gallaborane [C2/c]; r²SCAN+rVV10; calculated direct band gap 5.50 eV
V2Te2O7F2 [P-1]; r²SCAN+U+rVV10; 3d-projected electron count per V site in the occupied bands 3.0; vanadium 3d band centre (filled states only, valence band top at zero) -3.16 eV; 5s-projected electron count per Te site in the occupied bands 1.4; tellurium 5s band centre (filled states only, valence band top at zero) -9.12 eV; 5p-projected electron count per Te site in the occupied bands 1.7; tellurium 5p band centre (filled states only, valence band top at zero) -5.65 eV